Calculated properties

According to r2SCAN meta-GGA, F8HfPb2 in Pnma has a unit cell volume of 606.3 Å³ and a number of formula units Z of 4.

At the PET-OMat-S (machine-learned potential) level, MnNbPt2 in P4/mmm shows a unit cell volume of 60.62 Å³ and a number of formula units Z of 1.